SevenNet-0 (machine-learned potential) predicts that orthorhombic Au7PtSc in Imm2, orthorhombic has a cell volume (18 atoms) of 322.4 Å³ and a volume per atom of 17.91 Å³. DFT-r2SCAN predicts that orthorhombic Si2CSn in Ama2, orthorhombic has a cell volume of 275.3 Å³, a number of formula units Z of 4 and a volume per atom of 17.20 Å³. DFT-HSE06 gives Mg4CdSnS6 in P2/m a conventional cell volume of 230.4 Å³, a number of formula units Z of 1 and a volume per atom of 19.20 Å³. DFT-r2SCAN gives tetragonal Co4ZrGe2 in P4_2/mnm, tetragonal a unit cell volume of 187.7 Å³ and a number of atoms in the cell of 14. DFT-r2SCAN predicts that tetragonal Al2ZrSi in I4/mmm, tetragonal has a unit-cell volume of 133.1 Å³ and a number of atoms in the cell of 8. vdW-DF3-opt2 predicts that β-zirconium diiodide has a cell volume V of 377.4 Å³ and a number of formula units Z of 4. DFT-r2SCAN gives orthorhombic MgSiSbP in I2_12_12_1, orthorhombic a unit cell volume (Z = 4) of 401.1 Å³. DFT-PBEsol predicts that monoclinic Hg3AsClI2 in Pm, monoclinic has a conventional cell volume (7 atoms) of 226.8 Å³. rev-vdW-DF2 predicts that tetragonal magnesium imide (MgNH) in P4/nmm, tetragonal has a cell volume V of 67.44 Å³ and a number of formula units Z of 2. DFT-PBEsol predicts that elpasolite LuNaCs2Br6 in Fm-3m, cubic has a unit cell volume (40 atoms) of 1384 Å³. r2SCAN+rVV10 gives monoclinic SnCdAg2S4 in Pm, monoclinic a volume of the unit cell of 194.8 Å³, a number of atoms in the cell of 8 and a volume per atom of 24.35 Å³. DFT-r2SCAN predicts that monoclinic BeZnPN3 in Cc, monoclinic has a volume of the conventional unit cell of 216.7 Å³ and a number of formula units Z of 4. HSE06+D3 predicts that monoclinic Cs5O2F5 in C2/m, monoclinic has a unit-cell volume of 633.1 Å³ and a number of atoms in the cell of 24. SevenNet-0 (machine-learned potential) predicts that MnFeSn in P63/mmc has a unit cell volume of 91.42 Å³, a number of atoms in the cell of 6 and a volume per atom of 15.24 Å³. DFT-r2SCAN gives Li2ZnGeO4 in Pc a unit cell volume of 172.5 Å³, a number of atoms in the cell of 16 and a volume per atom of 10.78 Å³. r2SCAN+rVV10 gives Cs3Pb2NpS6 in C2/m a cell volume V (24 atoms) of 733.9 Å³.